At the r2SCAN shifted to the HSE06 gap level, Na3Li2ReO6 [C2/m] shows a long-wavelength index of refraction of 2.07, an optical permittivity ε_opt of 4.28, a refractive index at a wavelength of 589 nm of 2.17, a Δn(λ → ∞) of 0.051, a refractive-index anisotropy at 589 nm of 0.065 and an Abbe number (ν_d) of 14.

At the r2SCAN shifted to the HSE06 gap + SOC level, Ti2Pd2GaBi [I-42d] shows a long-wavelength index of refraction of 4.79, an optical permittivity ε_opt of 23.0, a refractive index at a wavelength of 589 nm of 4.63, a Δn(λ → ∞) of 0.016, a refractive-index anisotropy at 589 nm of 0.251 and a photon energy at which the direct absorption coefficient reaches 1 μm⁻¹ of 1.05 eV.